Task: estimate the r2SCAN meta-GGA result for NaTl2ScCl6 (space group No. 225).
Answer: magnetic moment per formula unit 0.00 μB

Task: estimate the r2SCAN meta-GGA result for Ca8MnGe (space group No. 129).
Answer: magnetic moment per formula unit 0.00 μB

Task: estimate the r2SCAN meta-GGA result for Nb2BP2O10(PO4) (space group No. 1).
Answer: magnetic moment per formula unit 0.00 μB

Task: estimate the r²SCAN+rVV10 result for YNiSi3 (space group No. 65).
Answer: magnetic moment per formula unit 0.00 μB

Q: What does r2SCAN meta-GGA give for InGa3O6 (space group No. 8)?
A: The magnetic moment per formula unit is 0.00 μB.

Task: estimate the r²SCAN+U result for BaCuSi4O10 (space group P4/ncc).
Answer: magnetic moment per formula unit 1.00 μB

Task: estimate the r2SCAN meta-GGA result for TaNbB2O8 (space group I-4m2).
Answer: magnetic moment per formula unit 0.00 μB

Q: What does r²SCAN+D4 give for Sc2TiC2Bi2 (space group No. 166)?
A: The magnetic moment per formula unit is 0.00 μB.

Task: estimate the r²SCAN+rVV10 result for Rb2AgHg2Cl8 (space group No. 12).
Answer: magnetic moment per formula unit 0.00 μB

Task: estimate the PBEsol+SOC result for MnCoGe (space group P63/mmc).
Answer: magnetic moment per formula unit 2.79 μB

Task: estimate the vdW-DF2 result for SrCaScReO6 (space group No. 216) (remark: another spin order may be lower).
Answer: magnetic moment per formula unit 0.76 μB

Task: estimate the r2SCAN meta-GGA result for RbNbO3 (rubidium niobate) (space group No. 167).
Answer: magnetic moment per formula unit 0.00 μB

Task: estimate the r²SCAN+rVV10 result for Mg5O4F2 (space group No. 164).
Answer: magnetic moment per formula unit 0.00 μB

Q: What does DFT (PBE) give for CrVO3 (space group No. 146) (remark: another spin order may be lower)?
A: The magnetic moment per formula unit is 2.31 μB.

Q: What does r2SCAN meta-GGA give for AgCo4MnTe2Se6 (space group No. 160) (remark: another spin order may be lower)?
A: The magnetic moment per formula unit is 4.00 μB.

Q: What does rev-vdW-DF2 give for C3O3N3Br3 (space group No. 42)?
A: The magnetic moment per formula unit is 0.00 μB.